Calculations on double perovskite CuO6Sr2Te with HSE06 hybrid DFT yield a total spin moment per formula unit of 0.00 μB. With r2SCAN meta-GGA, we obtain for ThMg2Si2 [P-3m1] a total spin moment per formula unit of 0.00 μB. With r2SCAN meta-GGA, we obtain for Cs6KO2I [Fm-3m] a total spin moment per formula unit of 0.00 μB. Calculations on Th7Te12 [P-6] with r2SCAN+rVV10 (remark: the magnetic order is undecided) yield a total spin moment per formula unit of 0.15 μB. With r2SCAN+D3(BJ), we obtain for CoRh3O8 [R-3m] (remark: another spin order may be lower) a total spin moment per formula unit of 2.06 μB. With r2SCAN+rVV10, we obtain for trigonal AgHf3Te6 [P-31m, no. 162] a total spin moment per formula unit of 0.00 μB. With r2SCAN+U+rVV10, we obtain for Bi2Fe2O5 [I4/mmm] a total spin moment per formula unit of 0.00 μB. With GGA-PBEsol, we obtain for trigonal CdMn2O6Sn [P-3m1, no. 164] (remark: another spin order may be lower) a total spin moment per formula unit of 7.69 μB. Calculations on tetragonal ClGdLa2O4 [P4/mmm, no. 123] with r2SCAN meta-GGA (remark: other calculations of this phase find no net moment) yield a total spin moment per formula unit of 7.00 μB. With vdW-DF3-opt2, we obtain for rhombohedral BrDyO [R-3m, no. 166] (remark: 4f moments left out) a total spin moment per formula unit of 0.00 μB. With r2SCAN+U, we obtain for orthorhombic BaGdMoO4 [Cmcm, no. 63] a total spin moment per formula unit of 0.00 μB. With r2SCAN meta-GGA, we obtain for tetragonal GeIrK [P4/nmm, no. 129] a total spin moment per formula unit of 0.00 μB. Calculations on tetragonal Co2NbNi [P4/mmm, no. 123] with r2SCAN-L yield a total spin moment per formula unit of 0.85 μB. With r2SCAN+D4, we obtain for marcasite-type FeSe2 a total spin moment per formula unit of 0.00 μB. With r2SCAN+U, we obtain for rhombohedral Mg3MnO4 [R-3m, no. 166] a total spin moment per formula unit of 0.00 μB. With r2SCAN meta-GGA, we obtain for tetragonal Ba4La2NiO8 [I4/mmm, no. 139] a total spin moment per formula unit of 0.00 μB. Calculations on orthorhombic In3O6Sn [Ibca, no. 73] with r2SCAN meta-GGA yield a total spin moment per formula unit of 0.00 μB. Calculations on Ac3BiFe4O12 [R3] with r2SCAN+U yield a total spin moment per formula unit of 0.00 μB. Calculations on orthorhombic AsCdP [Pna2_1, no. 33] with HSE06+D3 yield a total spin moment per formula unit of 0.00 μB. With r2SCAN+rVV10, we obtain for tetragonal MnO7SnSr3 [I4mm, no. 107] (remark: not the ground state) a total spin moment per formula unit of 3.03 μB. Calculations on monoclinic HfSi4VW2 [Pm, no. 6] with DFT-LDA yield a total spin moment per formula unit of 0.47 μB. Calculations on Nb5B6 [Cmmm] with r2SCAN meta-GGA yield a total spin moment per formula unit of 0.00 μB. Calculations on trigonal MgO6Sb2 [P321, no. 150] with r2SCAN+rVV10 yield a total spin moment per formula unit of 0.00 μB. Calculations on RuB3 [P21/m] with r2SCAN meta-GGA yield a total spin moment per formula unit of 0.00 μB.